Crystal, Symmetry, Functional, Result
Ge₅Pb, "P3m1, #156", OFR2, calculated band gap 0.00 eV
Pb5V3O12Cl, P63/m, r²SCAN, "electrons per atom (filled shells, Pb 6s) 1.9; band centre from the valence band top (filled shells, Pb 6s) -5.43 eV; electrons per atom (filled shells, Pb 6p) 0.8; band centre from the valence band top (filled shells, Pb 6p) -3.35 eV; electrons per atom (filled shells, V 3d) 3.0; band centre from the valence band top (filled shells, V 3d) -3.47 eV"